Simulation summary

| Formula | Symmetry | System | Functional | Remark | Result |
|---|---|---|---|---|---|
| P63/mcm Hf5Si3(10-10) on Cmme Pb2OClF(010) | - | - | r2SCAN+rVV10 | this method failed a lab check: work of separation | work of separation W<sub>sep</sub> 1.27 J m-2 |
| orthorhombic AlGaCuTa | Pmmm | neutral Ta vacancy, 32 atoms/cell | HSE | - | density of states within about 0.4 eV of the Fermi energy 0.205 states/eV per atom |
| monoclinic AgSeCl<sub>5</sub> | C2/c | - | r2SCAN+rVV10 | - | energy above the convex hull 66 meV/atom; E<sub>coh</sub> per atom 2.28 eV atom⁻¹; mass per unit volume 3.27 g/cc |
| rhombohedral CdAt<sub>2</sub> | R-3m | - | rVV10 | - | harmonic mean of the directional hole effective masses 0.644 m_0; Hill-averaged shear modulus G<sub>H</sub> 8.49 GPa; polycrystalline Young's modulus (Hill) 22.33 GPa; C11 39.16 GPa; C12 15.81 GPa |
| ZnMn5Cl12 | C2/m | - | r2SCAN+U+rVV10 | - | energy above the convex hull 5 meV/atom; mass per unit volume 3.14 g/cc |
| amorphous Hf60Mg23Ti12Si5 oxide | - | - | r2SCAN with HSE06's shift | a learned potential made the glass | real part of the refractive index at 633 nm 2.029 |
| NbMo | Imm2 | - | r²SCAN | - | a 3.217 Å; unit cell dimension b 4.568 Å; c-axis lattice parameter 18.18 Å; mass per unit volume 9.391 g/cc; mean nearest-neighbour (NN) spacing 2.748 Å; shortest Mo–X distance (X any atom) 2.693 Å |
| Sc2ZrAlC | P4/mmm | - | MACE-MPA-0 (machine-learned potential) | - | lowest q = 0 optical phonon frequency ν<sub>opt</sub> (minus sign if imaginary) 121.3 cm⁻¹ |